Simulation summary

With r²SCAN+U, we obtain for sarcopside-type Ni3(PO4)2 (T = 600 K) a median free path (heat carriers) of 21 nm, a median speed (heat carriers) of 3.5 km/s and a median lifetime (heat carriers) of 5.0 ps.
With DFT-r2SCAN, we obtain for AlSnO3 [P-31m, #162] (T = 300 K) a median free path (heat carriers) of 190 nm, a median speed (heat carriers) of 3.7 km/s and a median lifetime (heat carriers) of 44 ps.